| compound | symmetry | theory | Weiss temperature θW [K] |
|---|---|---|---|
| Rb₂WCl₆ | C2/m, #12 | r2SCAN+U+rVV10 | -9.7 |